double perovskite Ba2LiOsO6, neutral Ba vacancy, supercell of 40 atoms by PBEsol → density of electronic states g(E) within roughly 0.4 eV on either side of the Fermi level 0.399 states/eV per atom
tetragonal NbV2Si (space group P4_2/mmc, #131) by r2SCAN → formation energy from the elements -0.40 eV per atom